Simulation summary

With HSE06 + spin-orbit coupling, we obtain for hole transport in tetragonal BaMo4O8(PO4)2 (space group I-42m) a Seebeck coefficient at 600 K (doping 1e+18 per cm³) of 767 μV/K, a Seebeck coefficient at 600 K (doping 1e+19 per cm³) of 569 μV/K, a Seebeck coefficient at 600 K (doping 1e+20 per cm³) of 371 μV/K and a Seebeck coefficient at 600 K (doping 1e+21 per cm³) of 182 μV/K.
With r²SCAN + spin-orbit coupling, we obtain for hole transport in monoclinic Hg2Ge2As3P (space group C2) (remark: The undoped crystal's own electrons and holes change the coefficient by 10 μV/K or more up to 10¹⁹ per cm³ at 300 K, up to 10¹⁹ at 600 K and up to 10²⁰ at 900 K, and the second set's often at heavier doping and lower temperature too. Those values, of which some even have their sign reversed, hang on the gap, and on giving electrons and holes the same relaxation time. r2SCAN usually makes a gap too narrow. HSE06 gives these bands a gap of 0.04 eV) a Seebeck coefficient at 600 K (doping 1e+18 per cm³) of -22 μV/K, a Seebeck coefficient at 600 K (doping 1e+19 per cm³) of 109 μV/K, a Seebeck coefficient at 600 K (doping 1e+20 per cm³) of 154 μV/K and a Seebeck coefficient at 600 K (doping 1e+21 per cm³) of 71 μV/K.
With r²SCAN + spin-orbit coupling, we obtain for conduction-band electrons in orthorhombic Ba2YInTe5 (space group Cmc21) (remark: The undoped crystal's own electrons and holes change the coefficient by 10 μV/K or more up to 10¹⁸ per cm³ at 900 K, and the second set's often at heavier doping and lower temperature too. Those values hang on the gap, and on giving electrons and holes the same relaxation time. r2SCAN usually makes a gap too narrow. HSE06 gives these bands a gap of 1.14 eV) a Seebeck coefficient at 600 K (doping 1e+18 per cm³) of -470 μV/K, a Seebeck coefficient at 600 K (doping 1e+19 per cm³) of -278 μV/K and a Seebeck coefficient at 600 K (doping 1e+20 per cm³) of -115 μV/K.
Calculations on conduction-band electrons in tetragonal Ag2CuPTe4 (space group I-4) with HSE06 + spin-orbit coupling yield a Seebeck coefficient at 600 K (doping 1e+18 per cm³) of -221 μV/K, a Seebeck coefficient at 600 K (doping 1e+19 per cm³) of -331 μV/K, a Seebeck coefficient at 600 K (doping 1e+20 per cm³) of -163 μV/K and a Seebeck coefficient at 600 K (doping 1e+21 per cm³) of -67 μV/K.
With HSE06 + spin-orbit coupling, we obtain for electrons in RbNaS (space group P4/nmm) a Seebeck coefficient at 600 K (doping 1e+18 per cm³) of -427 μV/K, a Seebeck coefficient at 600 K (doping 1e+19 per cm³) of -235 μV/K and a Seebeck coefficient at 600 K (doping 1e+20 per cm³) of -82 μV/K.
Calculations on hole transport in monoclinic lithium hydrogen sulfate (space group P21/c) with r²SCAN + spin-orbit coupling (remark: The holes are so heavy that they may hop rather than move in bands, which the calculation assumes) yield a Seebeck coefficient at 600 K (doping 1e+18 per cm³) of 864 μV/K, a Seebeck coefficient at 600 K (doping 1e+19 per cm³) of 665 μV/K, a Seebeck coefficient at 600 K (doping 1e+20 per cm³) of 467 μV/K and a Seebeck coefficient at 600 K (doping 1e+21 per cm³) of 268 μV/K.
With r²SCAN + spin-orbit coupling, we obtain for hole transport in orthorhombic CdSnSbP (space group I212121) (remark: The undoped crystal's own electrons and holes change the coefficient by 10 μV/K or more up to 10¹⁸ per cm³ at 300 K, up to 10¹⁹ at 600 K and up to 10²⁰ at 900 K, and the second set's often at heavier doping and lower temperature too. Those values, of which some even have their sign reversed, hang on the gap, and on giving electrons and holes the same relaxation time. r2SCAN usually makes a gap too narrow. HSE06 gives these bands a gap of 0.28 eV) a Seebeck coefficient at 600 K (doping 1e+18 per cm³) of -38 μV/K, a Seebeck coefficient at 600 K (doping 1e+19 per cm³) of 173 μV/K, a Seebeck coefficient at 600 K (doping 1e+20 per cm³) of 163 μV/K and a Seebeck coefficient at 600 K (doping 1e+21 per cm³) of 72 μV/K.
With r²SCAN + spin-orbit coupling, we obtain for holes in Ag2TiF6 (space group P-31m) (remark: The holes are so heavy that they may hop rather than move in bands, which the calculation assumes) a Seebeck coefficient at 600 K (doping 1e+18 per cm³) of 902 μV/K, a Seebeck coefficient at 600 K (doping 1e+19 per cm³) of 704 μV/K, a Seebeck coefficient at 600 K (doping 1e+20 per cm³) of 505 μV/K and a Seebeck coefficient at 600 K (doping 1e+21 per cm³) of 306 μV/K.
With HSE06 + spin-orbit coupling, we obtain for electrons in Sr2CaO3 (space group P-3m1) a Seebeck coefficient at 600 K (doping 1e+18 per cm³) of -608 μV/K, a Seebeck coefficient at 600 K (doping 1e+19 per cm³) of -410 μV/K, a Seebeck coefficient at 600 K (doping 1e+20 per cm³) of -218 μV/K and a Seebeck coefficient at 600 K (doping 1e+21 per cm³) of -71 μV/K.
Calculations on conduction-band electrons in tetragonal Ag2CuTaTe4 (space group P-42m) with r²SCAN + spin-orbit coupling (remark: The undoped crystal's own electrons and holes change the coefficient by 10 μV/K or more up to 10¹⁸ per cm³ at 900 K, and the second set's often at heavier doping and lower temperature too. Those values hang on the gap, and on giving electrons and holes the same relaxation time. r2SCAN usually makes a gap too narrow. HSE06 gives these bands a gap of 1.63 eV) yield a Seebeck coefficient at 600 K (doping 1e+18 per cm³) of -683 μV/K, a Seebeck coefficient at 600 K (doping 1e+19 per cm³) of -485 μV/K, a Seebeck coefficient at 600 K (doping 1e+20 per cm³) of -290 μV/K and a Seebeck coefficient at 600 K (doping 1e+21 per cm³) of -113 μV/K.
Calculations on conduction-band electrons in antiperovskite Mg3AsN (space group Pm-3m) with r²SCAN + spin-orbit coupling yield a Seebeck coefficient at 600 K (doping 1e+18 per cm³) of -592 μV/K, a Seebeck coefficient at 600 K (doping 1e+19 per cm³) of -395 μV/K, a Seebeck coefficient at 600 K (doping 1e+20 per cm³) of -208 μV/K and a Seebeck coefficient at 600 K (doping 1e+21 per cm³) of -70 μV/K.
Calculations on hole transport in cubic barium telluride (space group Pm-3m) with r²SCAN + spin-orbit coupling (remark: The undoped crystal's own electrons and holes change the coefficient by 10 μV/K or more up to 10¹⁸ per cm³ at 900 K, and the second set's often at heavier doping and lower temperature too. Those values hang on the gap, and on giving electrons and holes the same relaxation time. r2SCAN usually makes a gap too narrow. HSE06 gives these bands a gap of 1.42 eV) yield a Seebeck coefficient at 600 K (doping 1e+18 per cm³) of 602 μV/K, a Seebeck coefficient at 600 K (doping 1e+19 per cm³) of 405 μV/K, a Seebeck coefficient at 600 K (doping 1e+20 per cm³) of 221 μV/K and a Seebeck coefficient at 600 K (doping 1e+21 per cm³) of 91 μV/K.
With HSE06 + spin-orbit coupling, we obtain for holes in zircon-type ScVO4 (space group I41/amd) a Seebeck coefficient at 600 K (doping 1e+18 per cm³) of 764 μV/K, a Seebeck coefficient at 600 K (doping 1e+19 per cm³) of 566 μV/K, a Seebeck coefficient at 600 K (doping 1e+20 per cm³) of 369 μV/K and a Seebeck coefficient at 600 K (doping 1e+21 per cm³) of 185 μV/K.
Calculations on hole transport in triclinic ruthenium tetraphosphide with HSE06 + spin-orbit coupling yield a Seebeck coefficient at 600 K (doping 1e+18 per cm³) of 692 μV/K, a Seebeck coefficient at 600 K (doping 1e+19 per cm³) of 494 μV/K, a Seebeck coefficient at 600 K (doping 1e+20 per cm³) of 298 μV/K and a Seebeck coefficient at 600 K (doping 1e+21 per cm³) of 117 μV/K.
Calculations on hole transport in cubic Sn6SiO8 (space group F-43m) with HSE06 + spin-orbit coupling yield a Seebeck coefficient at 600 K (doping 1e+18 per cm³) of 743 μV/K, a Seebeck coefficient at 600 K (doping 1e+19 per cm³) of 545 μV/K, a Seebeck coefficient at 600 K (doping 1e+20 per cm³) of 346 μV/K and a Seebeck coefficient at 600 K (doping 1e+21 per cm³) of 146 μV/K.
With HSE06 + spin-orbit coupling, we obtain for electrons in BaAl(BO3)F2 (space group P63/m) a Seebeck coefficient at 600 K (doping 1e+18 per cm³) of -480 μV/K, a Seebeck coefficient at 600 K (doping 1e+19 per cm³) of -285 μV/K and a Seebeck coefficient at 600 K (doping 1e+20 per cm³) of -116 μV/K.
Calculations on hole transport in cubic rhodium triarsenide (space group Im-3) with r²SCAN + spin-orbit coupling (remark: The undoped crystal's own electrons and holes change the coefficient by 10 μV/K or more up to 10¹⁸ per cm³ at 300 K, up to 10¹⁹ at 600 K and up to 10¹⁹ at 900 K, and the second set's often at heavier doping and lower temperature too. Those values hang on the gap, and on giving electrons and holes the same relaxation time. r2SCAN can close a real gap. HSE06 gives these bands a gap of 0.04 eV) yield a Seebeck coefficient at 600 K (doping 1e+18 per cm³) of 34 μV/K, a Seebeck coefficient at 600 K (doping 1e+19 per cm³) of 56 μV/K and a Seebeck coefficient at 600 K (doping 1e+20 per cm³) of 54 μV/K.
Calculations on hole transport in β-lead dioxide with r²SCAN + spin-orbit coupling (remark: The undoped crystal's own electrons and holes change the coefficient by 10 μV/K or more up to 10²⁰ per cm³ at 300 K, up to 10²¹ at 600 K and up to 10²¹ at 900 K, and the second set's often at heavier doping and lower temperature too. Those values, of which some even have their sign reversed, hang on the overlap, and on giving electrons and holes the same relaxation time. r2SCAN can close a real gap) yield a Seebeck coefficient at 600 K (doping 1e+18 per cm³) of -21 μV/K, a Seebeck coefficient at 600 K (doping 1e+19 per cm³) of -19 μV/K, a Seebeck coefficient at 600 K (doping 1e+20 per cm³) of 4 μV/K and a Seebeck coefficient at 600 K (doping 1e+21 per cm³) of 122 μV/K.
Calculations on electrons in Sr2(NO3)(OH)3 (space group P-62m) with r²SCAN + spin-orbit coupling yield a Seebeck coefficient at 600 K (doping 1e+18 per cm³) of -710 μV/K, a Seebeck coefficient at 600 K (doping 1e+19 per cm³) of -512 μV/K, a Seebeck coefficient at 600 K (doping 1e+20 per cm³) of -316 μV/K and a Seebeck coefficient at 600 K (doping 1e+21 per cm³) of -135 μV/K.
Calculations on hole transport in monoclinic Sc4SeS5 (space group C2/m) with r²SCAN + spin-orbit coupling (remark: The undoped crystal's own electrons and holes change the coefficient by 10 μV/K or more up to 10¹⁹ per cm³ at 600 K and up to 10²⁰ at 900 K, and the second set's often at heavier doping and lower temperature too. Those values, of which some even have their sign reversed, hang on the gap, and on giving electrons and holes the same relaxation time. r2SCAN usually makes a gap too narrow. HSE06 gives these bands a gap of 0.95 eV) yield a Seebeck coefficient at 600 K (doping 1e+18 per cm³) of -86 μV/K, a Seebeck coefficient at 600 K (doping 1e+19 per cm³) of 364 μV/K, a Seebeck coefficient at 600 K (doping 1e+20 per cm³) of 269 μV/K and a Seebeck coefficient at 600 K (doping 1e+21 per cm³) of 111 μV/K.
With r²SCAN + spin-orbit coupling, we obtain for conduction-band electrons in hexagonal barium magnesium orthosilicate (space group P63) a Seebeck coefficient at 600 K (doping 1e+18 per cm³) of -493 μV/K, a Seebeck coefficient at 600 K (doping 1e+19 per cm³) of -298 μV/K and a Seebeck coefficient at 600 K (doping 1e+20 per cm³) of -127 μV/K.
Calculations on electrons in Ba2CaO3 (space group P-3m1) with HSE06 + spin-orbit coupling yield a Seebeck coefficient at 600 K (doping 1e+18 per cm³) of -611 μV/K, a Seebeck coefficient at 600 K (doping 1e+19 per cm³) of -413 μV/K, a Seebeck coefficient at 600 K (doping 1e+20 per cm³) of -222 μV/K and a Seebeck coefficient at 600 K (doping 1e+21 per cm³) of -71 μV/K.
With r²SCAN + spin-orbit coupling, we obtain for conduction-band electrons in monoclinic magnesium tetrachloroaluminate (space group C2/c) a Seebeck coefficient at 600 K (doping 1e+18 per cm³) of -488 μV/K, a Seebeck coefficient at 600 K (doping 1e+19 per cm³) of -292 μV/K and a Seebeck coefficient at 600 K (doping 1e+20 per cm³) of -121 μV/K.
With HSE06 + spin-orbit coupling, we obtain for holes in Mg2ZnF6 (space group Pnnm) (remark: The holes are so heavy that they may hop rather than move in bands, which the calculation assumes) a Seebeck coefficient at 600 K (doping 1e+18 per cm³) of 837 μV/K, a Seebeck coefficient at 600 K (doping 1e+19 per cm³) of 638 μV/K, a Seebeck coefficient at 600 K (doping 1e+20 per cm³) of 440 μV/K and a Seebeck coefficient at 600 K (doping 1e+21 per cm³) of 239 μV/K.
With HSE06 + spin-orbit coupling, we obtain for hole transport in trigonal HgCdS2 (space group P3m1) a Seebeck coefficient at 600 K (doping 1e+18 per cm³) of 645 μV/K, a Seebeck coefficient at 600 K (doping 1e+19 per cm³) of 447 μV/K, a Seebeck coefficient at 600 K (doping 1e+20 per cm³) of 255 μV/K and a Seebeck coefficient at 600 K (doping 1e+21 per cm³) of 105 μV/K.
Calculations on hole transport in rhombohedral Ba6SnNb4O18 (space group R-3m) with r²SCAN + spin-orbit coupling yield a Seebeck coefficient at 600 K (doping 1e+18 per cm³) of 805 μV/K, a Seebeck coefficient at 600 K (doping 1e+19 per cm³) of 606 μV/K, a Seebeck coefficient at 600 K (doping 1e+20 per cm³) of 408 μV/K and a Seebeck coefficient at 600 K (doping 1e+21 per cm³) of 207 μV/K.
Calculations on electrons in scheelite-type BaWO4 (space group I41/a) with HSE06 + spin-orbit coupling yield a Seebeck coefficient at 600 K (doping 1e+18 per cm³) of -781 μV/K, a Seebeck coefficient at 600 K (doping 1e+19 per cm³) of -582 μV/K, a Seebeck coefficient at 600 K (doping 1e+20 per cm³) of -385 μV/K and a Seebeck coefficient at 600 K (doping 1e+21 per cm³) of -196 μV/K.